At the r2SCAN+D3(BJ) level, ISbTe (No. 156) shows a unit-cell volume (Z = 1) of 109.4 Å³.
According to optB88-vdW, O$_{2}$Zr (No. 137) has a conventional cell volume of 69.01 Å³ and a number of formula units Z of 2.
According to PET-MAD-S 1.6 (machine-learned potential), Ga$_{2}$InSb$_{3}$ (No. 119) has a conventional cell volume of 370.8 Å³ and a number of formula units Z of 2.
At the r²SCAN level, Co$_{2}$NiW (No. 123) shows a volume of the conventional unit cell (4 atoms) of 45.59 Å³.
According to r²SCAN, AlBaGeH (No. 156) has a volume of the unit cell (4 atoms) of 86.74 Å³.
According to PBEsol, EuGe2-type CaSi$_{2}$ has a conventional cell volume of 62.51 Å³ and a number of atoms in the cell of 3.
At the r2SCAN+D3(BJ) level, Al$_{2}$Br$_{5}$ISn (No. 1) shows a unit cell volume (9 atoms) of 306.4 Å³.
At the optB88-vdW level, geversite (PtSb$_{2}$) shows a cell volume (12 atoms) of 283.7 Å³.
At the PET-OMat-S (machine-learned potential) level, Al$_{5}$As$_{2}$Ga$_{2}$InN$_{6}$ (No. 44) shows a conventional cell volume (32 atoms) of 452.6 Å³.
At the PBE level, Bi$_{2}$O$_{2}$Se (No. 139) shows a cell volume (Z = 2) of 194.6 Å³.
At the r²SCAN level, In$_{4}$LaPd (No. 63) shows a unit cell volume of 579.1 Å³ and a number of formula units Z of 4.
According to PBEsol, Cs2InBr5 (P4/mmm) has a cell volume (Z = 1) of 318.2 Å³.
According to PBEsol, Mg$_{5}$Sc$_{3}$ (No. 139) has a conventional cell volume (16 atoms) of 358.6 Å³.
At the r2SCAN+rVV10 level, Na$_{2}$Te (No. 225) shows a volume of the conventional unit cell (Z = 4) of 379.4 Å³.
According to r²SCAN, Al$_{2}$O$_{3}$ (No. 62) has a unit cell volume of 214.0 Å³ and a number of atoms in the cell of 20.
According to r²SCAN, BeF$_{6}$NaY (No. 11) has a unit-cell volume (18 atoms) of 220.9 Å³ and a volume per atom of 12.27 Å³.